Calculated properties

K2Na2BeP2 (C2/m) was studied in r2SCAN, where its formation energy equals -0.5 eV/atom. Within HSE06+D3(BJ), Zr3SSe3Te2 (#156) (biaxially strained by +1.2% in the (0001) plane) (remark: doubtful) is found to have a computed band gap of 0.2 eV. Within PBEsol, MnPtSi2 (P21) (spins ferromagnetic) is found to have a formation energy of -0.5 eV/atom. Within r²SCAN+rVV10, Nb3SI4Cl3 (#156) is found to have a distance to the next valence band of 0.00 eV. Sr2FeHfO6 (C2/m) was studied in r²SCAN+U, where its largest spin moment within a sphere equals 3.48 μB. Within PBEsol, YPdZn2Al (#44) is found to have a density of states within about 0.2 eV of the Fermi level of 0.500 states/eV per atom, a shear modulus (Hill average) of 24.22 GPa, a Young's modulus (Hill average) of 67.04 GPa, a Poisson's ratio (Hill average) of 0.384, a longitudinal speed of sound in a polycrystal of 4.421 km/s and a transverse speed of sound in a polycrystal of 1.917 km/s. Sr2CdWO6 (P21/c) was studied in r2SCAN, where its shear modulus equals 55.4 GPa, its Young's modulus equals 146 GPa, its Poisson ratio equals 0.32, its density equals 6.90 g/cm³, its hydrostatic bulk modulus equals 137 GPa and its universal anisotropy index equals 0.14. The (112) facet of ordered Sr0.5Ca0.5Pb3 (#123) was studied in r2SCAN, where its work function equals 3.5 eV. PbMg4SeTe4 (#139) was studied in r2SCAN, where its lowest optical phonon at the zone centre (negative if imaginary) equals 33.42 cm⁻¹. Within r²SCAN+rVV10, a film of P-3m1 MgAl2C2(10-11) on I4/mmm Ca4As2O(001) is found to have a work of separation of 0.897 J/m², a shortest distance across of 2.62 Å and an interface dipole of 0.403 eV. Within r²SCAN+rVV10, PbSb2Po4 (#166) is found to have a computed band gap with spin-orbit coupling of 0.00 eV. Ba3Nb2MoO9 (#164) (T/K = 300) was studied in r²SCAN+U, where its cubic forces at classical thermal displacements percent of harmonic equals 15, its four phonon percent of heat carrying phonons scattering equals 5 and its tunnelling percent of conductivity equals 6. LaY2NpO8 (P2/m) was studied in r2SCAN, where its mean Bader basin volume (La) equals 17.1 Å³, its mean Bader basin volume (Y) equals 12.3 Å³, its mean Bader basin volume (Np) equals 13.1 Å³ and its mean Bader basin volume (O) equals 13.0 Å³. V4Zn5 (#139) was studied in r2SCAN, where its elongation of the equilibrium shape equals 1.08, its flatness of the equilibrium shape equals 1, its share of the equilibrium shape on its main form of face equals 30 %, its mean surface energy of the equilibrium shape equals 1.80 J/m², its formation energy of a 5 nm particle equals 0.110 eV per atom and its sphericity of the equilibrium shape equals 0.95. BaSrTiRuO6 (#216) ([111] axis strained uniaxially by +1.5%) was studied in PET-OMat-S (machine-learned potential), where its energy relative to the unstrained cell equals 2.014 meV/atom and its uniaxial stress, positive in tension equals 3.377 GPa. Within r²SCAN+rVV10, CsBaVS4 (#62) is found to have a mean Bader basin volume (Cs) of 36.3 Å³, a mean Bader basin volume (Ba) of 26.8 Å³, a mean Bader basin volume (V) of 9.4 Å³ and a mean Bader basin volume (S) of 32.4 Å³. Within r2SCAN, In3Al4As4P3 (#160) is found to have a volume of 24 Å³/atom. CaNiSi2 (Cmcm) was studied in r2SCAN, where its permittivity at 633 nm (ε1) equals -0.55 and its permittivity at 633 nm (ε2) equals 9.9. Hf2Mn4Zn3C3 (#63) was studied in PBEsol, where its formation energy equals -0.4 eV/atom. Within r²SCAN+rVV10, Rb4OCl (#15) is found to have an electrons outside the atoms per formula unit of 0.08. CaFe2O4-type CaGa2O4 (wavelength: 193, thickness: 2000, diameter: 80, bias: 5, gap: HSE06, bands: semilocal) was studied in AMSET (on r²SCAN's bands), where its mobility of electrons in the photodiode equals 216.3 cm²/(V s) and its mobility of holes in the photodiode equals 7.3 cm²/(V s). LiLu2CH3 (#194) was studied in r2SCAN, where its density equals 7.32 g/cm³, its energy above competing phases equals 54 meV/atom, its cohesive energy equals 4.14 eV/atom and its states at Fermi level equals 0.04 per eV per atom. Mg3CrPt12 (#123) was studied in r2SCAN, where its mean Bader basin volume (Mg) equals 4.9 Å³, its mean Bader basin volume (Cr) equals 9.3 Å³ and its mean Bader basin volume (Pt) equals 18.1 Å³. Within r²SCAN + spin-orbit coupling, K2CuF4 (#64) is found to have a spin magnetisation of 0.11 T. Cmcm InPO4(011) on Pbcn Rh2O3(100) was studied in r²SCAN+rVV10 with HSE06 band edges, where its valence offset (film less substrate) equals -1.72 eV and its conduction offset (film less substrate) equals 0.24 eV. Within PBEsol, FeCo3Pt4Ni6 (#6) is found to have a density of states within about 0.4 eV of the Fermi level of 1.236 states/eV per atom, a spin polarisation near the Fermi level of -61.56 % and a largest spin moment on one atom of 2.841 μB. Within r²SCAN+rVV10, Sr8CaP6 (R-3) is found to have an electron mass (in the ab plane) of 0.49 m_e and an electron mass (along c) of 0.44 m_e. La2MgIr2 (#15) was studied in r2SCAN, where its wavelength (dip in reflectance) equals 520 nm and its reflectance (dip in reflectance) equals 47 %. Within r²SCAN + spin-orbit coupling, mobile holes (h⁺) in FeSi-type PdAl (remark: The undoped crystal's own electrons and holes change the coefficient by 10 μV/K or more up to 10²¹ per cm³ at 300 K, up to 10²¹ at 600 K and up to 10²¹ at 900 K, and the second set's often at heavier doping and lower temperature too. Those values hang on the overlap, and on giving electrons and holes the same relaxation time. HSE06 gives these bands no gap) is found to have a Seebeck coefficient at 300 K (doping 1e+18 per cm³) of 13 μV/K, a Seebeck coefficient at 300 K (doping 1e+19 per cm³) of 13 μV/K, a Seebeck coefficient at 300 K (doping 1e+20 per cm³) of 13 μV/K and a Seebeck coefficient at 300 K (doping 1e+21 per cm³) of 15 μV/K. Within r2SCAN, BaCaZrSnO6 (#216) is found to have a distance to the next valence band of 0.00 eV. An ultrathin sheet of SnZnS2 (bilayer, one layer rotated by 180°, S directly above S) was studied in HISS, where its density of states within about 0.2 eV of the Fermi level equals 0.170 states/eV per atom. Nb14WIr (Cmmm) was studied in r2SCAN, where its states at the Fermi level per eV per atom of its element (Nb 4d) equals 0.88, its states at the Fermi level per eV per atom of its element (W 5d) equals 0.50 and its states at the Fermi level per eV per atom of its element (Ir 5d) equals 0.30.